Task: estimate the r²SCAN result for Cd8Mg8NP31Sn16(110) (P1).
Answer: surface energy per unit area 0.75 J/m^2

Task: estimate the PBE0, of the electrons alone, at long wavelengths result for Cs2HfMgO4 (I-4).
Answer: double refraction 0.017 and index of refraction 1.707

Q: What does r²SCAN give for OsV(111) (Pm-3m) (V-terminated, with Os beneath)?
A: The vacuum work function is 3.74 eV.

Q: What does r²SCAN give for In3N2Sc7 (Cmmm)?
A: The ΔHf is -1.12 eV atom⁻¹.

Task: estimate the r²SCAN result for MgO5Se2 (Pbcn).
Answer: linear strain along a (%) per 1% increase in volume 0.25, axial strain εb (%) at a volume strain of 1% 0.25 and percent change in lattice parameter c per 1% change in volume 0.50

Q: What does r²SCAN + SOC give for AuCrCuMn (I-4m2)?
A: The magnetic anisotropy constant K is 2.72 MJ/m³ and the magneto-crystalline anisotropy energy E_MCA is 0.49 meV per magnetic atom.

Task: estimate the r²SCAN result for FeHfTa (I4mm).
Answer: modulus of the Ta atomic spin moment with SO coupling 0.22 μB, modulus of the Fe atomic spin moment with SO coupling 1.57 μB and total spin magnetic moment with spin-orbit coupling 0.86 μB per formula unit

Task: estimate the r²SCAN result for HfNV (P4/nmm) (remark: metallic, and in good metals electrons carry most of the heat).
Answer: bulk modulus divided by modulus of rigidity 1.57, longitudinal speed of sound 6.48 km s⁻¹, transverse speed of sound 3.81 km s⁻¹, mean sound velocity vm 4.22 km s⁻¹, Debye temperature 543 K and κL,min 1.5 W m⁻¹ K⁻¹